| formula | symmetry | theory | remark | result |
|---|---|---|---|---|
| Y4InN5 | P4/mmm | DFT-r2SCAN | - | cell volume V 169.4 Å³; number of atoms in the cell 10 |
| Au3HSe2O8 | C2/m | DFT-r2SCAN | - | unit cell volume 451.6 Å³; number of atoms in the cell 28 |
| orthorhombic CrCo2 | Pnma | DFT-PBEsol | - | conventional cell volume 122.7 Å³; number of atoms in the cell 12 |
| tetragonal Bi2HfO4F2 | I4/mmm | DFT-HSE06 | - | volume of the unit cell 237.1 Å³; number of atoms in the cell 18; volume per atom 13.17 Å³ |
| tetragonal MgSeO4 (magnesium selenate) | I-4 | MACE-MPA-0+D3(BJ) (machine-learned potential) | - | volume of the conventional unit cell (Z = 2) 216.3 Å³ |
| Ta5WMn4 | P4/mmm | DFT-HSE06 | - | unit-cell volume (10 atoms) 147.2 Å³ |
| tetragonal P2Pd | I4/mmm | vdW-DF-C09 | - | conventional cell volume (6 atoms) 89.89 Å³ |
| cubic Ga3PtAg12 | Im-3m | DFT-PBEsol | - | cell volume V 521.5 Å³; number of formula units Z 2; volume per atom 16.30 Å³ |
| PbCdSSe | C2/m | DFT-r2SCAN | - | unit-cell volume (Z = 4) 395.7 Å³; volume per atom 24.73 Å³ |
| monoclinic ordered Ta0.5Nb1.5PdSi2 | Cm | DFT-PBEsol | - | unit cell volume 299.2 Å³; number of atoms in the cell 20 |
| rhombohedral KIBr2 | R-3m | DFT-PBEsol | - | cell volume V (hexagonal axes, 12 atoms) 576.7 Å³; volume per atom 48.06 Å³ |
| tetragonal YCo4P3 | P4/mmm | DFT-PBE | - | conventional cell volume 103.0 Å³; number of atoms in the cell 8 |
| La2CoRu3 | R-3m | DFT-r2SCAN | - | unit-cell volume (hexagonal axes, 18 atoms) 331.4 Å³; volume per atom 18.41 Å³ |
| PrPtPb | F-43m | DFT-r2SCAN | - | cell volume V 326.4 Å³; number of formula units Z 4 |
| Ti2GaC MAX phase | P6_3/mmc | DFT-r2SCAN | - | unit cell volume (Z = 2) 109.1 Å³ |
| TiTa | Cmmm | DFT-PBEsol | - | volume of the unit cell 341.3 Å³; number of formula units Z 10; volume per atom 17.07 Å³ |
| orthorhombic MnCoAs | Pnma | DFT-PBE | - | unit cell volume 154.2 Å³; number of formula units Z 4 |
| trigonal Ba3SrTaNbO9 | P3m1 | DFT-PBEsol | - | unit-cell volume 231.9 Å³; number of atoms in the cell 15; volume per atom 15.46 Å³ |
| orthorhombic ZrTa2C | Cmmm | DFT-PBEsol | - | volume of the unit cell 127.1 Å³; number of formula units Z 2 |
| Co6PtNi2 | P-3m1 | HISS | doubtful | volume of the unit cell 117.4 Å³; number of atoms in the cell 9 |
| monoclinic Ga6P2As3Sb | Cm | DFT-PBEsol | - | volume of the unit cell 543.3 Å³; number of formula units Z 2 |
| monoclinic WPd6Au2 | C2/m | MACE-MPA-0 (machine-learned potential) | - | unit cell volume (18 atoms) 285.2 Å³ |
| WSeTe | P-3m1 | rVV10 | - | unit cell volume 143.6 Å³; number of atoms in the cell 6 |
| orthorhombic MnV5O6 | Pmmm | r²SCAN+U | - | unit cell volume 123.0 Å³; number of formula units Z 1 |
| Zr2InN MAX phase | - | rev-vdW-DF2 | - | volume of the unit cell (8 atoms) 138.8 Å³; volume per atom 17.36 Å³ |
| monoclinic Ta2O5 (ditantalum pentoxide) | C2/m | DFT-PBEsol | doubtful: it relaxed to a cell whose proportions differ from the given one's by over 8% | cell volume 242.9 Å³; number of atoms in the cell 14 |
| tetragonal Hf4RhIn | P4/mmm | DFT-PBEsol | - | cell volume (Z = 1) 119.2 Å³ |
| TiTaB2 | Pmc21 | DFT-r2SCAN | - | unit-cell volume (Z = 2) 87.12 Å³ |
| BaSr2SnO | P4/mmm | DFT-PBEsol | - | unit cell volume 141.2 Å³; number of atoms in the cell 5 |
| USn3 | Pm-3m | DFT-r2SCAN | - | unit cell volume (Z = 1) 102.0 Å³ |
| tetragonal Y4FeRuNi2 | I4/mmm | DFT-PBEsol | - | unit cell volume (16 atoms) 294.8 Å³ |
| orthorhombic Y6Mg5Zn | Cmmm | DFT-r2SCAN | - | conventional cell volume (Z = 2) 644.2 Å³; volume per atom 26.84 Å³ |